First-principles data

r2SCAN+U gives the barium nickel ruthenium oxide Ba2NiRuO6 [P63/mmc, No. 194] a unit cell volume of 532.4 Å³ and a number of formula units Z of 4.
GGA-PBE gives chalcopyrite magnesium silicon phosphide a volume of the unit cell (16 atoms) of 338.5 Å³.
LDA predicts that α-Sn [Fd-3m] has a volume of the unit cell (8 atoms) of 263.7 Å³ and a volume per atom of 32.97 Å³.
r2SCAN+rVV10 predicts that the cesium lead manganese bromide Cs2PbMnBr6 [P-3m1, No. 164] has a cell volume V (10 atoms) of 358.2 Å³.
PET-OMat-S (machine-learned potential) predicts that the vanadium carbide V3C [Pmmn, No. 59] has a volume of the unit cell (Z = 2) of 93.85 Å³.
HSE gives K2SnBr4 [C2/m] a cell volume V (Z = 2) of 510.0 Å³ and a volume per atom of 36.43 Å³.
r²SCAN predicts that Ti4IrAu [P4/mmm] has a unit cell volume of 97.16 Å³ and a number of atoms in the cell of 6.
HISS predicts that D022 vanadium trialuminide has a cell volume (Z = 2) of 113.5 Å³ and a volume per atom of 14.19 Å³.
PET-OMAD-S (machine-learned potential) gives Sc5GaP6 [P4/mmm] a volume of the conventional unit cell of 216.0 Å³, a number of atoms in the cell of 12 and a volume per atom of 18.00 Å³.
PET-MAD-S 1.6 (machine-learned potential) gives BrCl2CsSc [P4/mmm, No. 123] a unit-cell volume (5 atoms) of 143.5 Å³ and a volume per atom of 28.70 Å³.
HSE predicts that the strontium magnesium cobalt oxide Sr3Mg2CoO6 [C2, No. 5] has a unit cell volume (24 atoms) of 366.3 Å³.
r²SCAN predicts that WAl3 intermetallic [C2/m, No. 12] has a volume of the unit cell of 961.9 Å³ and a number of atoms in the cell of 64.